Computed values

Formula  Space group  Functional  Result
tetragonal Ru3SrNaAs3  P4/nmm  r2SCAN+rVV10  unit cell volume (16 atoms) 309.0 Å³
tetragonal ordered ZnS0.25Se0.75  I-42m  DFT (LDA)  unit cell volume (16 atoms) 343.0 Å³; volume per atom 21.44 Å³
orthorhombic RuAlTa  Pmma  PET-OMAD-S (machine-learned potential)  unit cell volume 366.7 Å³; number of atoms in the cell 24; volume per atom 15.28 Å³
trigonal ordered Cd0.5Zn0.5Te  P3m1  PET-OMAD-S+D3(BJ) (machine-learned potential)  unit cell volume 119.6 Å³; number of atoms in the cell 4; volume per atom 29.89 Å³
tetragonal CrTi2N3  I4/mmm  DFT-PBE  unit cell volume (Z = 2) 112.2 Å³; volume per atom 9.349 Å³
chalcopyrite MgSiN2  I-42d  PET-MAD-S 1.6+D3(BJ) (machine-learned potential)  unit cell volume 167.0 Å³; number of formula units Z 4
Ba2HgMoO6  I4/m  DFT (r2SCAN)  unit cell volume 300.9 Å³; number of formula units Z 2; volume per atom 15.04 Å³
monoclinic V2Ni3S6  C2/m  DFT (r2SCAN)  unit cell volume 341.7 Å³; number of atoms in the cell 22; volume per atom 15.53 Å³
orthorhombic Al2CuCo  Pmn21  DFT-PBEsol  unit cell volume 97.35 Å³; number of formula units Z 2
Ba3Ge4As6  P21/m  r2SCAN+rVV10  unit cell volume (Z = 2) 709.0 Å³
diaspore (AlO2H)  Pnma  MS2  unit cell volume 118.4 Å³; number of atoms in the cell 16
GdIn  Pmmm  DFT (r2SCAN)  unit cell volume 53.82 Å³; number of atoms in the cell 2; volume per atom 26.91 Å³
trigonal Ba3As2  P-3m1  PET-OMAD-S (machine-learned potential)  unit cell volume (5 atoms) 183.0 Å³
cubic LaCs3Br6  Fm-3m  DFT (r2SCAN)  unit cell volume 2013 Å³; number of formula units Z 4; volume per atom 50.33 Å³
monoclinic Sn4AgNi2  C2/m  r2SCAN+rVV10  unit cell volume (14 atoms) 273.4 Å³
K2SrMnF6  P21/c  r2SCAN+U  unit cell volume (20 atoms) 333.8 Å³; volume per atom 16.69 Å³